r2SCAN+rVV10 predicts that Y₄BiSbSe₂ (P2/m) has an absolute value of eQV_zz/h at the antimony nucleus of 30.3 MHz and a highest NQR transition frequency for Sb of 9.09 MHz.
r2SCAN shifted to the HSE06 gap gives NaLiSiAs2 (C2/m) a computed absorption edge offset above E_g of 0.31 eV, a direct absorption edge (α = 10 μm⁻¹) of 2.39 eV, a direct contribution to the absorption coefficient at 589 nm of 3.5 per μm and a theoretical maximum power conversion efficiency of a 0.5 μm thick solar cell from direct absorption of 14.7 %.
r2SCAN meta-GGA gives Y(BH4)3 (Fm-3c) a Pugh ratio (K/G) of 1.71, a v_l of 6.51 km s⁻¹, a transverse acoustic velocity of 3.73 km s⁻¹, an average sound velocity of 4.15 km s⁻¹, a T_D of 566 K and a minimal lattice thermal conductivity (k_min) of 1.6 W/m·K.
r2SCAN meta-GGA gives the (10-1) surface of LiSr3Y3Sn5O18 (P21/m) a surface energy γ of 0.8 J/m^2.
PET-OMAD-S (machine-learned potential) gives ordered Hf₁.₅Ti₀.₅N (Amm2) (-0.5% biaxial strain in the (001) plane) a strain energy per atom of 0.853 meV per atom and an average of the two in-plane principal stresses (tension taken as positive) of -1.791 GPa.
r2SCAN+U predicts that In2NpBr4Cl2 (C2/m) has an electron occupation of the 5s subshell per indium atom of 1.9, a mean energy of the filled indium 5s states measured from the valence band edge of -1.90 eV, an electron occupation of the 5p subshell per indium atom of 0.7, an electron occupation of the 6d subshell per neptunium atom of 2.2, an electron occupation of the 5f subshell per neptunium atom of 3.8 and a mean energy of the filled neptunium 5f states measured from the valence band edge of -1.40 eV.
r2SCAN with HSE06 band edges gives a substitutional Mg impurity at the Cu site (Mg(Cu)) in kiddcreekite Cu₆SnWS₈ (remark: further charges may be stable) a number of singly occupied orbitals in the +1 charge state of 0.00 and a number of singly occupied orbitals in the 0 charge state of 1.
r2SCAN meta-GGA predicts that NdRh₃C (Pm3̄m) has a superconducting transition temperature for μ* = 0.10 without 4f moments of 0.00 K and a superconducting transition temperature for μ* = 0.16 without 4f moments of 0.00 K.
GGA-PBEsol predicts that ordered In₀.₅Ga₀.₅N (R3̄m) (on the lattice of ScGaN2) has an average nearest-neighbour interatomic distance of 2.144 Å and an average nearest-neighbor distance at the 6-coordinate In site of 2.241 Å.
GGA-PBEsol gives a substitutional Nb impurity at the Hf site (Nb(Hf)) in Be₂Hf (P6/mmm) (1 in 12) a ΔE_sub of 0.0 eV.
r2SCAN+rVV10 predicts that RaAsF (Cmcm) has a width of the hyperbolic region of 1.84 eV and a mean ε2 over 800–2500 nm (interband only, no Drude term) of 0.68.
r2SCAN+rVV10 predicts that CsCuZnHfS₄ (Ama2) has an atomic volume of 26 Å^3/atom.
r2SCAN meta-GGA gives Sr2BeSi2O7 (C2/c) a compression modulus of 103 GPa.
r2SCAN meta-GGA predicts that NaTmS₂ (R3̄m) has a vibrational Helmholtz free energy at 50 K of 33 meV per atom, a vibrational Helmholtz free energy at 100 K of 30 meV per atom, a vibrational Helmholtz free energy at 200 K of 13 meV per atom, a vibrational Helmholtz free energy at 298 K of -15 meV per atom, a vibrational Helmholtz free energy at 600 K of -142 meV per atom and a vibrational Helmholtz free energy at 1000 K of -371 meV per atom.
r2SCAN meta-GGA gives MgIr₄B₄ (P4₂/n) a 5d-projected local density of states at the Fermi level per eV per iridium atom of 0.74 and a 2p-projected local density of states at the Fermi level per eV per boron atom of 0.17.
r2SCAN meta-GGA gives Pt₄Mg₃In₅ (P4̄3m) a formation energy of -0.7 eV atom⁻¹.